DFT results

According to r2SCAN+U, colquiriite-type LiCaFeF₆ has a unit cell volume (Z = 2) of 222.1 Å³ and a volume per atom of 12.34 Å³.

At the GGA-PBE level, WMo in P21/m shows a unit cell volume of 63.77 Å³ and a number of formula units Z of 2.

At the GGA-PBEsol level, Sr2V2O7 in Cmcm shows a unit cell volume (44 atoms) of 518.5 Å³.

At the r2SCAN+SOC level, Ta₂W₆NbMo in Amm2 shows a unit cell volume (20 atoms) of 328.0 Å³.

According to PBE0, Pb2CdF6 in Immm has a unit cell volume (Z = 2) of 288.5 Å³ and a volume per atom of 16.03 Å³.

At the r2SCAN+SOC level, ordered Ga₀.₄Al₀.₂In₀.₄Sb in R3m shows a unit cell volume (hexagonal axes) of 944.3 Å³ and a number of atoms in the cell of 30.

At the r²SCAN level, SrThOs₄Si₄ in P4/mmm shows a unit cell volume (Z = 1) of 180.7 Å³.

At the r²SCAN level, Zn₂Ga₂Sn₂BiSb₅ in C2 shows a unit cell volume of 749.9 Å³, a number of formula units Z of 2 and a volume per atom of 31.25 Å³.

At the r²SCAN level, Y₂CuP₂O in C2/m shows a unit cell volume of 418.3 Å³, a number of formula units Z of 4 and a volume per atom of 17.43 Å³.

According to vdW-DF-cx, Ba₂C₂Br in C2/c has a unit cell volume (20 atoms) of 530.4 Å³.

According to PET-OMat-S (machine-learned potential), Cd₄S₂TeSe in P4̄m2 has a unit cell volume of 471.3 Å³ and a number of formula units Z of 2.

According to HSE, alpha-tantalum hemicarbide in P3̄m1 has a unit cell volume (3 atoms) of 41.22 Å³.

At the HSE level, cadmium pyroarsenate in C2/c (remark: doubtful) shows a unit cell volume of 610.0 Å³, a number of atoms in the cell of 44 and a volume per atom of 13.86 Å³.

At the r²SCAN level, Ca₄Cd in P1̄ shows a unit cell volume of 185.4 Å³, a number of atoms in the cell of 5 and a volume per atom of 37.08 Å³.

According to optB86b-vdW, Ta₂S in P6₃/mmc has a unit cell volume (6 atoms) of 98.34 Å³ and a volume per atom of 16.39 Å³.

According to r2SCAN+rVV10, Ir₂Al₃ in P3̄m1 has a unit cell volume (Z = 1) of 76.99 Å³ and a volume per atom of 15.40 Å³.

According to r²SCAN, W2Re6B in P-3m1 has a unit cell volume of 126.9 Å³ and a number of formula units Z of 1.

According to HSE, NbTaB₂ in Pmc2₁ has a unit cell volume of 89.92 Å³ and a number of formula units Z of 2.

According to r²SCAN, YbNi₄In in F4̄3m has a unit cell volume of 335.5 Å³, a number of formula units Z of 4 and a volume per atom of 13.98 Å³.

According to r²SCAN, MgWSe₄ in P2/c has a unit cell volume of 284.2 Å³ and a number of formula units Z of 2.

According to r²SCAN, tetragonal strontium titanate in I4/mcm has a unit cell volume (Z = 4) of 239.5 Å³.

According to MACE-MPA-0 (machine-learned potential), ordered In₁.₅Al₁.₅N₂P in P3m1 has a unit cell volume of 192.3 Å³, a number of atoms in the cell of 12 and a volume per atom of 16.03 Å³.

At the r²SCAN level, CuVO₃ in R3c shows a unit cell volume (hexagonal axes, 30 atoms) of 297.0 Å³ and a volume per atom of 9.900 Å³.

According to MACE-MPA-0 (machine-learned potential), In2Al3As5 in C2 has a unit cell volume (20 atoms) of 512.2 Å³ and a volume per atom of 25.61 Å³.